[r2SCAN+U] SrMoO3 (strontium molybdate(IV)) (C2/m): E_above_hull = 9 meV per atom, ρ_calc = 5.99 g/cm³; vs observed: SrMoO3 (perovskite, Pm-3m): density 6.12 g/cm³ (from unit-cell volume)
[r2SCAN+rVV10] C15H15MnN5O4 (P-1): E_above_hull = 192 meV per atom, cohesive energy per atom = 5.02 eV/atom, ρ_calc = 1.70 g/cm³
[r2SCAN meta-GGA] Cu3La8O16 (P-1): E_above_hull = 45 meV per atom, cohesive energy per atom = 6.19 eV/atom, ρ_calc = 7.02 g/cm³
[r2SCAN+rVV10] RbSbBr6 (C2/c): E_above_hull = 0.0 meV per atom, cohesive energy per atom = 2.47 eV/atom, ρ_calc = 4.42 g/cm³, SOC-corrected formation energy = -0.903 eV/atom
[r2SCAN+rVV10] Sn2MgCaSe4 (P2/m): E_above_hull = 94 meV per atom, cohesive energy per atom = 3.82 eV/atom, ρ_calc = 5.05 g/cm³, SOC-corrected formation energy = -1.091 eV/atom
[r2SCAN+rVV10] TaAg2CsS4 (Ama2): E_above_hull = 0.0 meV per atom, cohesive energy per atom = 4.38 eV/atom, ρ_calc = 4.85 g/cm³, SOC-corrected formation energy = -0.907 eV/atom
[r2SCAN meta-GGA] skutterudite Ir2Sn3S3 (R-3): E_above_hull = 0.0 meV per atom, cohesive energy per atom = 4.67 eV/atom, ρ_calc = 8.28 g/cm³, SOC-corrected formation energy = -0.547 eV/atom; vs observed: IrSn1.5S1.5 (alloy, skutterudite-type): density 8.42 g/cm³ (298 K, X-ray diffraction)
[r2SCAN+rVV10] Bi3SrO4Cl3 (I4mm): E_above_hull = 23 meV per atom, cohesive energy per atom = 4.11 eV/atom, ρ_calc = 7.11 g/cm³, SOC-corrected formation energy = -1.721 eV/atom
[r2SCAN meta-GGA] Ba3H5Cl (Cmcm): E_above_hull = 30 meV per atom, cohesive energy per atom = 3.14 eV/atom, ρ_calc = 3.98 g/cm³
[r2SCAN meta-GGA] CsLiThF6 (P312): E_above_hull = 140 meV per atom, cohesive energy per atom = 5.25 eV/atom, ρ_calc = 4.31 g/cm³, SOC-corrected formation energy = -3.757 eV/atom
[r2SCAN+U] Cr2Ti3NbP6O24 (P1): E_above_hull = 46 meV per atom, ρ_calc = 3.30 g/cm³
[r2SCAN+U] U2Cs2O5F2 (C2/m): E_above_hull = 37 meV per atom, ρ_calc = 6.33 g/cm³
[r2SCAN meta-GGA] PbCaBa (Pnma): E_above_hull = 0.0 meV per atom, cohesive energy per atom = 3.10 eV/atom, ρ_calc = 5.47 g/cm³, SOC-corrected formation energy = -0.800 eV/atom
[r2SCAN meta-GGA] ZnSe (zinc selenide) (R3m): E_above_hull = 0.0 meV per atom, cohesive energy per atom = 2.85 eV/atom, ρ_calc = 5.27 g/cm³; vs observed: ZnSe (F-43m): cohesive energy 2.58 eV per atom, density 5.27 g/cm³ (300 K)
[r2SCAN+rVV10] C11H19N3O6 (P-1): E_above_hull = 133 meV per atom, cohesive energy per atom = 4.58 eV/atom, ρ_calc = 1.50 g/cm³
[r2SCAN+U] Fe4Li21O16 (C2): E_above_hull = 30 meV per atom, ρ_calc = 2.68 g/cm³
[r2SCAN+rVV10] SnHgAg2Se2S2 (C2): E_above_hull = 29 meV per atom, cohesive energy per atom = 3.04 eV/atom, ρ_calc = 6.11 g/cm³, SOC-corrected formation energy = -0.276 eV/atom
[r2SCAN+U] KFe(SO4)2 (potassium iron(III) sulfate) (P-3): E_above_hull = 0.0 meV per atom, ρ_calc = 2.95 g/cm³; vs observed: KFe(SO4)2 (yavapaiite, C2/m): density 2.891 g/cm³ (calculated from the cell, X-ray cell)
[r2SCAN meta-GGA] TiAgLiF6 (P-31c): E_above_hull = 9 meV per atom, cohesive energy per atom = 4.65 eV/atom, ρ_calc = 3.88 g/cm³
[r2SCAN meta-GGA] ReNa2H9 (Pnma): E_above_hull = 0.0 meV per atom, cohesive energy per atom = 2.83 eV/atom, ρ_calc = 3.65 g/cm³, SOC-corrected formation energy = -0.268 eV/atom
[r2SCAN+U] CrAlMnO4 spinel (Imma): E_above_hull = 0.0 meV per atom, ρ_calc = 4.56 g/cm³
[r2SCAN+rVV10] Ba2ZnSbP (P21/m): E_above_hull = 8 meV per atom, cohesive energy per atom = 3.58 eV/atom, ρ_calc = 4.87 g/cm³, SOC-corrected formation energy = -1.087 eV/atom
[r2SCAN meta-GGA] Hf4GdLa3O14 (R-3m): E_above_hull = 1 meV per atom, cohesive energy per atom = 7.52 eV/atom, ρ_calc = 8.16 g/cm³, SOC-corrected formation energy = -3.832 eV/atom
[r2SCAN+U] Ta2Mn2O7 (C2/m): E_above_hull = 65 meV per atom, ρ_calc = 6.15 g/cm³, SOC-corrected formation energy = -2.761 eV/atom
[r2SCAN meta-GGA] Li2PdH4 (I4/mmm): E_above_hull = 13 meV per atom, cohesive energy per atom = 2.71 eV/atom, ρ_calc = 3.14 g/cm³
[r2SCAN+rVV10] CaSr2As2 (P-3m1): E_above_hull = 80 meV per atom, cohesive energy per atom = 3.74 eV/atom, ρ_calc = 3.96 g/cm³
[r2SCAN+rVV10] In2Cd3S6 (R3): E_above_hull = 60 meV per atom, cohesive energy per atom = 3.27 eV/atom, ρ_calc = 4.46 g/cm³
[r2SCAN meta-GGA] Ca3LiSbO6 (R-3c): E_above_hull = 0.0 meV per atom, cohesive energy per atom = 5.15 eV/atom, ρ_calc = 4.16 g/cm³, SOC-corrected formation energy = -2.656 eV/atom
[r2SCAN+rVV10] Sc2I2Cl (C2/m): E_above_hull = 6 meV per atom, cohesive energy per atom = 4.00 eV/atom, ρ_calc = 4.02 g/cm³, SOC-corrected formation energy = -1.463 eV/atom
[r2SCAN+rVV10] C3H9Cl4SSb (C2/c): E_above_hull = 0.0 meV per atom, cohesive energy per atom = 3.54 eV/atom, ρ_calc = 2.21 g/cm³, SOC-corrected formation energy = -0.469 eV/atom
[r2SCAN+rVV10] SnAs4Te7 (P-3m1): E_above_hull = 27 meV per atom, cohesive energy per atom = 2.80 eV/atom, ρ_calc = 6.34 g/cm³, SOC-corrected formation energy = -0.023 eV/atom
[r2SCAN meta-GGA] Hf2MnLi2Se6 (C2/m): E_above_hull = 15 meV per atom, cohesive energy per atom = 4.53 eV/atom, ρ_calc = 6.10 g/cm³, SOC-corrected formation energy = -1.412 eV/atom